Task: estimate the r²SCAN result for the Ti-Cu-Sn compound TiCuSn2 [No. 129].
Answer: unit-cell volume 149.0 Å³ and number of atoms in the cell 8

Q: What does AM05 give for PbAg2SiS3Se [P1]?
A: The unit-cell volume (8 atoms) is 181.5 Å³ and the volume per atom is 22.68 Å³.

Task: estimate the PBEsol+SOC result for TiRhGa [P63/mmc].
Answer: unit-cell volume 85.53 Å³ and number of atoms in the cell 6

Task: estimate the r²SCAN result for ZnTmAsS [No. 166].
Answer: unit-cell volume (hexagonal axes, Z = 6) 510.7 Å³

Q: What does r²SCAN give for MnPtCuZn [F-43m]?
A: The unit-cell volume is 218.6 Å³ and the number of formula units Z is 4.

Q: What does r²SCAN give for the Li-Eu-Cd compound Li2EuCd [No. 225]?
A: The unit-cell volume (Z = 4) is 378.4 Å³ and the volume per atom is 23.65 Å³.

Q: What does PBEsol give for PbTi2ZrO6 (lead titanium zirconium oxide) [No. 121]?
A: The unit-cell volume is 228.6 Å³, the number of atoms in the cell is 20 and the volume per atom is 11.43 Å³.

Q: What does HSE06 give for the Zr-Co-Ni-Pt compound Zr4CoNiPt2 [No. 6]?
A: The unit-cell volume (Z = 1) is 141.3 Å³.

Q: What does r²SCAN+rVV10 give for KZn4P3 (potassium zinc phosphide) [No. 166]?
A: The unit-cell volume (hexagonal axes) is 470.9 Å³ and the number of formula units Z is 3.

Task: estimate the GFN1-xTB (tight binding) result for GeSi3 [No. 156].
Answer: unit-cell volume 90.24 Å³ and number of formula units Z 1

Q: What does r²SCAN give for CuPt-ordered Ga0.5Al0.5As?
A: The unit-cell volume (hexagonal axes, 12 atoms) is 274.0 Å³ and the volume per atom is 22.83 Å³.

Task: estimate the HSE06 result for Sr2CdSb2 (strontium cadmium antimonide) [No. 36].
Answer: unit-cell volume (Z = 4) 681.6 Å³